First-principles data

* tialite (aluminium titanate): r2SCAN+D3(BJ) unit cell volume (Z = 4) 322.0 Å³, volume per atom 10.06 Å³
* Hf3ZrNi7Ge6 (R-3m): PBE unit-cell volume (hexagonal axes) 746.2 Å³, number of formula units Z 3
* B2 FeCo (Pm-3m): EAM (force field) conventional cell volume 22.75 Å³, number of atoms in the cell 2
* PbSi3C2Ge2 (P3m1): PBE volume of the unit cell (Z = 1) 134.4 Å³, volume per atom 16.80 Å³
* Sc3InO2 (Pmmn): r2SCAN unit cell volume 215.8 Å³, number of formula units Z 2
* In2Ga4PSb5 (Pm): PBE unit cell volume 364.4 Å³, number of formula units Z 1
* Cu10Ni5BN (P3m1): r2SCAN unit cell volume 180.7 Å³, number of formula units Z 1
* zirconium dialuminide (Fd-3m): PET-OMat-S (machine-learned potential) volume of the unit cell (24 atoms) 426.0 Å³
* Pb4ZnSnHg2Te8 (C2/m): PET-MAD-S 1.6 (machine-learned potential) unit cell volume 1009 Å³, number of atoms in the cell 32, volume per atom 31.54 Å³
* Zn2SSe (R3m): PW91 volume of the unit cell (hexagonal axes) 260.6 Å³, number of formula units Z 3
* hcp osmium: HSE06 cell volume V (2 atoms) 27.60 Å³, volume per atom 13.80 Å³
* GaAg2Mn (P4/mmm): PBEsol unit cell volume (Z = 1) 61.80 Å³, volume per atom 15.45 Å³
* ZrMg4N4 (P-43m): PET-OMAD-S (machine-learned potential) unit cell volume (9 atoms) 118.5 Å³
* NaH (Fm-3m): PBE unit cell volume 113.0 Å³, number of formula units Z 4
* MoTlCl6 (R-3m): r2SCAN+U+rVV10 unit cell volume (hexagonal axes, Z = 3) 630.0 Å³
* PbHgSSe (P3m1): rev-vdW-DF2 volume of the unit cell (Z = 1) 131.0 Å³, volume per atom 32.74 Å³
* Ti2Si (P63/mmc): PBEsol volume of the unit cell 87.89 Å³, number of atoms in the cell 6
* Zr4InGa (C2/m): optB88-vdW cell volume 260.5 Å³, number of formula units Z 2, volume per atom 21.71 Å³
* Hf4CoZn (P4/mmm): SevenNet-0 (machine-learned potential) cell volume V (6 atoms) 112.6 Å³
* C24H30Fe4O14 (P-1): r2SCAN+rVV10 cell volume V 640.8 Å³, number of atoms in the cell 72
* CsCl-type thallous chloride: r2SCAN+rVV10 cell volume (2 atoms) 54.60 Å³, volume per atom 27.30 Å³
* ZnMg2CdTe4 (Pmm2): HSE06 unit-cell volume 262.7 Å³, number of formula units Z 1
* In3GaP2Sb2 (Pm): rev-vdW-DF2 cell volume 231.3 Å³, number of formula units Z 1
* ordered GaP0.375As0.625 (R3m): GFN1-xTB (tight binding) unit cell volume (hexagonal axes) 1123 Å³, number of atoms in the cell 48, volume per atom 23.39 Å³
* cubic barium tin oxide (Pm-3m): HSE06 unit cell volume (5 atoms) 70.00 Å³
* zinc blende mercuric telluride: PBEsol cell volume V 276.3 Å³, number of atoms in the cell 8, volume per atom 34.54 Å³
* MoSbS4 (P3): r2SCAN+rVV10 volume of the unit cell (72 atoms) 1518 Å³
* Sr2CdPSb (Cmc21): PBEsol unit cell volume 584.4 Å³, number of atoms in the cell 20, volume per atom 29.22 Å³
* double perovskite SmNaCs2Cl6: MACE-MPA-0 (machine-learned potential) volume of the conventional unit cell 1336 Å³, number of atoms in the cell 40
* CaSrZr2O6 (Amm2): rigid-ion Morse (force field) conventional cell volume 285.1 Å³, number of formula units Z 2, volume per atom 14.26 Å³
* quartz-type gallium orthophosphate: HSEsol volume of the conventional unit cell 231.1 Å³, number of atoms in the cell 18, volume per atom 12.84 Å³
* Ga2In3P4As (R3m): SevenNet-l3i5 (machine-learned potential) unit-cell volume (hexagonal axes) 744.4 Å³, number of formula units Z 3